- As2 In6 S1 Se5 (P1): HSE06 calculated least direct gap 1.38 eV, calculated band gap with spin-orbit coupling 1.33 eV
- C1 Li3 O7 Si1 V1 (P21/m): HSE06 calculated least direct gap 3.42 eV